Computed values

formula, space group, case, experiment, method, calculated energy band gap [eV]
LiYF4, I41/a, "(001)-oriented surface, film thickness 5.3 Å", "bulk LiYF4 (scheelite, I41/a): band gap = 10.0 eV", PBEsol, 7.0